* Ni9Mg2La in R-3m: r2SCAN one-dimensional rms displacement of La atoms at 0 K 0.035 Å, one-dimensional rms displacement of Mg atoms at 0 K 0.057 Å, one-dimensional rms displacement of Ni atoms at 0 K 0.042 Å